{"compound": "YPb₃", "space_group": "Pm3̄m, No. 221", "system": "(221) surface", "method": "r²SCAN", "work function [eV]": 3.71}
{"compound": "Th2Hg3Sn3", "space_group": "Pmmm", "system": "(112) surface", "method": "r²SCAN", "work function [eV]": 3.94}
{"compound": "Cu2BS3", "space_group": "Cc", "system": "(001) surface, ending in Cu2B over 2 S", "method": "r²SCAN", "work function [eV]": 5.03}
{"compound": "indium(II) telluride", "space_group": "P6₃/mmc, No. 194", "system": "(0001) surface", "method": "r²SCAN+rVV10", "work function [eV]": 4.06}
{"compound": "Cr2GaC MAX phase", "space_group": "P63/mmc", "system": "(10-12) surface", "method": "PBEsol", "work function [eV]": 4.24}
{"compound": "Co4Ni", "space_group": "P21/m", "system": "(11-3) surface", "method": "r²SCAN", "work function [eV]": 4.76}
{"compound": "ScAgGe", "space_group": "P-6m2", "system": "(11-20) surface, 8.6 Å film", "method": "HSE06", "work function [eV]": 4.05}
{"compound": "AsP₅", "system": "Te_P center (site 2 of 5) in a sheet, 1 out of 25", "method": "HSE06", "remark": "doubtful", "work function [eV]": 4.26}
{"compound": "Sc₅MgCo₄", "space_group": "P4/mmm, No. 123", "system": "(101) surface, Co-terminated, with Sc and Co beneath", "method": "r²SCAN", "work function [eV]": 3.65}
{"compound": "Fe₂Pt₂Ni₅", "system": "thin film exposing the (100) face, thickness: approx. 12 Å, indexing: ordered cell, substitution: Mn for outermost Ni", "method": "HISS", "work function [eV]": 4.56}
{"compound": "CoNi5", "space_group": "P4/mmm", "system": "(101) surface, 4.8 Å film", "method": "HSE06", "remark": "doubtful: the cells may be in different spin or electronic states, so their differences needn't come from the stated change", "work function [eV]": 4.09}
{"compound": "BaAg₂BSe₄", "space_group": "I4̄2m, No. 121", "system": "(100) surface, 17.0 Å thin film", "method": "r²SCAN", "work function [eV]": 5.28}
{"compound": "Rh₄Zn₂AlSn", "space_group": "P4/mmm, No. 123", "system": "(001) surface, terminated by a half layer of ZnSn, with 2 Rh beneath", "method": "r²SCAN", "work function [eV]": 4.40}
{"compound": "Sr₂IrN₂", "space_group": "I4/mmm, No. 139", "system": "(001) surface, 6.2 Å thin film", "method": "PBEsol", "work function [eV]": 1.64}
{"compound": "dinickel silicide", "space_group": "Fm3̄m, No. 225", "system": "(111) surface, 12.1 Å thin film", "measured": "Ni2Si (Pnma): work function = 4.79 eV (polycrystal)", "method": "r²SCAN", "work function [eV]": 4.53}
{"compound": "YAuGe", "space_group": "P6₃mc, No. 186", "system": "(0001) surface, terminated by a half layer of Y, with Au beneath", "method": "r²SCAN", "work function [eV]": 2.38}
{"compound": "Mg₂Co₃Si", "space_group": "P6₃/mmc, No. 194", "system": "(112̄2) surface", "method": "r²SCAN", "work function [eV]": 4.04}
{"compound": "TiW", "space_group": "Cmme, No. 67", "system": "(010) surface, 4.5 Å thin film", "method": "PBEsol", "work function [eV]": 4.66}
{"compound": "hafnium diarsenide", "space_group": "Pnma, No. 62", "system": "(210) surface", "method": "r²SCAN+rVV10", "work function [eV]": 4.64}
{"compound": "Mg₃Rh₂Pd₂Pb", "space_group": "P4/mmm, No. 123", "system": "(111) surface", "method": "r²SCAN", "work function [eV]": 4.11}
{"compound": "titanium digermanide", "space_group": "P6₂22, No. 180", "system": "(112̄0) surface", "method": "r²SCAN", "work function [eV]": 3.97}
{"compound": "MgTaCoIr", "space_group": "F-43m", "system": "(111) surface, ending in Mg over Ir", "method": "r²SCAN", "work function [eV]": 3.54}
{"compound": "Sr2N", "space_group": "R-3m", "system": "(0001) surface", "method": "r²SCAN", "work function [eV]": 3.32}
{"compound": "trititanium pentaoxide", "space_group": "C2/m, No. 12", "system": "(103̄) surface", "method": "r²SCAN", "work function [eV]": 3.44}